Calculated properties

Q: What does LDA+U give for NbO5V (P21/m) (remark: doubtful: it includes the strain energy of another functional's geometry)?
A: The mixing energy relative to V2O5 and Nb2O5 in the P21/m structure is 32.98 meV atom⁻¹.